Computed values

- zinc-blende CdTe (F-43m): BLYP unit cell volume (8 atoms) 309.3 Å³
- columbite calcium metaniobate: r²SCAN+D4 conventional cell volume 448.6 Å³, number of atoms in the cell 36
- monoclinic RbNaBr6 (#10): r²SCAN unit cell volume 280.6 Å³, number of formula units Z 1
- rhombohedral La3Au3BiSbPH3 (#146): HSE unit cell volume (hexagonal axes) 727.4 Å³, number of formula units Z 3
- In2Cr3O12 (R-3): r²SCAN unit cell volume (hexagonal axes, 102 atoms) 1701 Å³
- tetragonal CsNaHgTe2 (#119): r²SCAN+rVV10 unit cell volume (10 atoms) 352.6 Å³
- C2H2F3KO4S (P21/c): r²SCAN+rVV10 unit cell volume 686.4 Å³, number of atoms in the cell 52
- Zr4W (I4/m): r²SCAN+SOC cell volume (Z = 2) 216.3 Å³
- orthorhombic NbCuZn2 (#65): r²SCAN+SOC unit cell volume (Z = 2) 113.2 Å³, volume per atom 14.15 Å³
- omega-phase titanium: r²SCAN unit cell volume 51.04 Å³, number of atoms in the cell 3
- rutile-type iron difluoride: PET-OMat-S (machine-learned potential) unit cell volume 76.77 Å³, number of atoms in the cell 6
- triclinic Zn2Al2PN5 (#1): r²SCAN+rVV10 cell volume 622.2 Å³, number of atoms in the cell 60, volume per atom 10.37 Å³
- delta-niobium(III) nitride: GGA-PBE volume of the unit cell 86.29 Å³, number of formula units Z 4
- trigonal SiSn (#156): SevenNet-0 (machine-learned potential) unit cell volume 166.0 Å³, number of formula units Z 3, volume per atom 27.67 Å³
- cubic PtMn3 (#221): SevenNet-l3i5 (machine-learned potential) unit cell volume 49.51 Å³, number of formula units Z 1
- orthorhombic Pt2Pd2Mg (#71): r²SCAN+D3(BJ) unit cell volume (10 atoms) 149.4 Å³
- CaTi2O4-type magnesium aluminium oxide: r²SCAN volume of the unit cell (Z = 4) 238.5 Å³, volume per atom 8.519 Å³
- monoclinic Li6La2Ag7Au (#6): PET-MAD-S 1.6 (machine-learned potential) unit-cell volume 308.6 Å³, number of formula units Z 1
- monoclinic Pb6HgZnSe8 (#10): MACE-MPA-0 (machine-learned potential) volume of the conventional unit cell 482.8 Å³, number of formula units Z 1
- 3R-WS2 (R3m): PET-OMat-S+D3(BJ) (machine-learned potential) unit cell volume (hexagonal axes) 158.6 Å³, number of formula units Z 3
- monoclinic Cu3AsTe2Se2 (#5): GGA-PBEsol volume of the conventional unit cell (Z = 2) 373.1 Å³, volume per atom 23.32 Å³
- tetragonal Pb2HgSeTe2 (#139): LDA cell volume V 349.6 Å³, number of atoms in the cell 12
- orthorhombic AgCd2AlS4 (#40): GGA-PBEsol unit cell volume (Z = 4) 729.1 Å³
- rhombohedral Ga7P2Bi4Sb (#160): GGA-PBEsol volume of the conventional unit cell (hexagonal axes, Z = 3) 1165 Å³
- monoclinic RbLiSnO2 (#12): r²SCAN+rVV10 unit cell volume 365.6 Å³, number of atoms in the cell 20, volume per atom 18.28 Å³
- tetragonal gallium(III) antimonide (#123): r²SCAN conventional cell volume (Z = 2) 101.3 Å³
- orthorhombic MgZnSe2 (#31): HSE unit cell volume 197.9 Å³, number of atoms in the cell 8, volume per atom 24.74 Å³
- orthorhombic FeCo5Ga6 (#71): r²SCAN cell volume V (Z = 2) 282.2 Å³
- triclinic Ag3CuZn4Ge2Si2Te12 (#1): r²SCAN volume of the unit cell 733.7 Å³, number of atoms in the cell 24
- cubic RbKNaSb (#216): r²SCAN unit cell volume (16 atoms) 551.6 Å³
- orthorhombic Ti2TaAl3 (#65): OFR2 volume of the unit cell 191.5 Å³, number of atoms in the cell 12
- rhombohedral CaSb2RuO6 (#146): GGA-PBEsol unit cell volume (hexagonal axes) 419.8 Å³, number of formula units Z 3